Formula	Symmetry	System	Theory	Remark	Result
Yb2O3	Ia-3	-	r2SCAN meta-GGA	-	m_e* 8.70 mₑ
Al₂FHMg₂MnO₁₉P₄V₃	P1	-	r2SCAN+U	the magnetic order is undecided	magnetization M 0.1 μB/atom
Ir₃Pt₃Zr₂	Pmmm	-	r2SCAN meta-GGA	metallic, and in good metals electrons carry most of the heat	B/G 1.83; longitudinal sound velocity 5.11 km/s; v_t 2.88 km/s; average sound velocity 3.20 km/s; Debye temp. 380 K; κ_min 0.96 W/(m·K)
Co₂IrRhSi₂Ti₂	P4̄m2	-	r2SCAN meta-GGA	-	volume magnetization μ_0M 0.45 T; DOS spin polarization at E_F 100 %
Au₂MgMn	Fm3̄m	(110) surface plane, 9.0 Å thin film	r2SCAN meta-GGA	-	magnetization M 1.1 μB/atom
ordered Sr₀.₅Ca₀.₅Mg₂ZnSn	Amm2	-	r2SCAN+D3(BJ)	doubtful: it includes the strain energy of another functional's geometry	heat of formation -0.4 eV per atom
Cd₂HgS₃	Imm2	-	Stillinger-Weber (force field)	-	atomic volume 25 Å^3/atom
CaN₂Ti	Pmmn	-	r2SCAN meta-GGA	-	ion-clamped dielectric constant 7.52; phonon contribution to the static permittivity 21.6; n 2.74; birefringence Δn 0.203; below-bandgap Fresnel reflectance 0.217; electronic polarizability 8.73 Å³ per formula unit
CsNaPdO2	C2/m	-	r2SCAN meta-GGA	without LO-TO splitting	top zone-centre optical mode 559 cm-1
NbIr2	Fd-3m	-	PET-OMat-S (machine-learned potential)	-	heat of formation -0.2 eV per atom
La2MgPdO6	P21/c	electrons	HSE06 + spin-orbit coupling	-	thermoelectric power (TEP) at room temperature with doping of 1e+18 per cubic centimetre -642 uV/K; thermoelectric power (TEP) at room temperature with doping of 1e+19 per cubic centimetre -444 uV/K; thermoelectric power (TEP) at room temperature with doping of 1e+20 per cubic centimetre -251 uV/K; thermoelectric power (TEP) at room temperature with doping of 1e+21 per cubic centimetre -91 uV/K
Ba₅Bi₂O₁₀	Cc	at 300 kelvin	r2SCAN meta-GGA	-	κ_L 0.75 W/(m·K); lattice thermal conductivity without isotope scattering 0.75 W/(m·K); phonon thermal conductivity for a grain size of 100 nm 0.70 W/(m·K); lattice component of thermal diffusivity 0.39 mm²/s; heat capacity at constant volume (C_v) 1.94 MJ/(m³ K); anharmonic phonon linewidth as a percentage of phonon frequency (weighted by heat capacity) 6.2
ordered Ba₂Sn₀.₅Ge₀.₅Se₀.₅S₃.₅	P1	-	optB88-vdW	-	m_e* 0.43 mₑ
O₇Pb₂Te₂	Cm	-	r2SCAN meta-GGA	-	average Bader volume per Pb atom 22.7 Å³; average Bader volume per Te atom 16.1 Å³; average Bader volume per O atom 15.9 Å³
Al₄As₄BSb	Imm2	at 6 GPa	r2SCAN meta-GGA	-	lowest zone-center optical phonon frequency (negative if imaginary) 71.26 cm-1; average high-frequency dielectric constant 9.066; direction-averaged n(0) 3.011
ordered HgS₀.₂₅Se₀.₇₅	P3m1	-	HSE03	-	theoretical VBM–CBM gap 0.0 eV
AlAs₂GeLiSi₆	P3m1	-	HSE06 hybrid DFT	-	lattice contribution to the thermal conductivity at room temperature, maximum over all directions (Boltzmann transport, HSE06) 36.49 W/(m·K)
CoNiTi₄	F4̄3m	-	r2SCAN meta-GGA	-	ħω_p 1.22 eV; root-mean-square Fermi velocity 1.03 ×10⁵ m/s; λ × ρ_0 38.4 ×10⁻¹⁶ Ω m²; current spin polarization -29 %
GaIrSe₃	P2₁/m	-	r2SCAN+rVV10	-	m_e* 1.10 mₑ
BiGa₂Sr	P4/mmm	with the lattice vectors of SrSn₂Bi	PET-MAD-S 1.6 (machine-learned potential)	-	lowest zone-center optical phonon frequency (negative if imaginary) -63.34 cm-1
AlCoRhY₂	Imm2	-	r2SCAN + spin-orbit coupling	-	μ_orb of Co (spins ∥ b) 0.056 μB; μ_orb of Rh (spins ∥ b) 0.007 μB
ordered Rb₀.₅Na₀.₅AgBr₂	I222	-	r2SCAN+rVV10	-	magnitude of the Br quadrupole coupling constant 164 MHz; highest pure quadrupole resonance frequency of bromine 82.1 MHz
ordered Ge₂Te₀.₅Se₀.₅S₂	P1	-	HSE06 hybrid DFT	doubtful: it relaxed to a cell whose proportions differ from the given one's by over 8%	orientationally averaged effective hole mass (harmonic average) 1.621 mₑ; Voigt–Reuss–Hill shear modulus 5.01 GPa; E_Hill 12.35 GPa; frequency of the highest optical mode at Γ in the computed cell 428.0 cm-1; Poisson's ratio from the Hill-averaged bulk and shear moduli 0.233; polycrystalline longitudinal sound velocity 2.208 km/s
Mg₅O₆Zn	C2/m	(111) surface plane, terminated by Mg₂O₂ over MgZnO₂	r2SCAN meta-GGA	-	surface energy 1.7 J/m²